PBEsol predicts that Ga2InN4Y in P3m1, No. 156 has a unit-cell volume of 111.7 Å³ and a number of formula units Z of 1. r2SCAN+rVV10 gives BaNNi in Cmcm, No. 63 a unit cell volume of 244.7 Å³ and a number of atoms in the cell of 12. SCAN gives AuBa2P in Fm-3m, No. 225 a volume of the unit cell (Z = 4) of 485.9 Å³. PBE+D3 gives GaIn2N3 in P3m1, No. 156 a volume of the conventional unit cell of 87.59 Å³ and a number of atoms in the cell of 6. r2SCAN gives B2 GaRu in Pm-3m, No. 221 a volume of the conventional unit cell (Z = 1) of 27.00 Å³. r2SCAN predicts that S3TaTl in Pnma, No. 62 has a volume of the conventional unit cell of 475.2 Å³ and a number of atoms in the cell of 20. PBEsol gives HgSe2Zn in R3m, No. 160 a unit cell volume (hexagonal axes) of 306.9 Å³ and a number of formula units Z of 3. r2SCAN predicts that 2H-AgGaO2 in P63/mmc, No. 194 has a unit cell volume of 95.74 Å³, a number of atoms in the cell of 8 and a volume per atom of 11.97 Å³. SevenNet-0+D3(BJ) (machine-learned potential) predicts that RbTe in P-62m, No. 189 (remark: doubtful: it relaxed to a cell whose proportions differ from the given one's by over 8%) has a unit cell volume (12 atoms) of 531.4 Å³ and a volume per atom of 44.28 Å³. r2SCAN+U gives AlGdO6W in Pc, No. 7 a volume of the unit cell of 209.5 Å³ and a number of atoms in the cell of 18. r2SCAN predicts that NSTa in C2/m, No. 12 has a unit cell volume (Z = 8) of 468.8 Å³. PET-MAD-S 1.6 (machine-learned potential) predicts that AgSbSn2 in R-3m, No. 166 has a volume of the conventional unit cell (hexagonal axes, 12 atoms) of 313.4 Å³.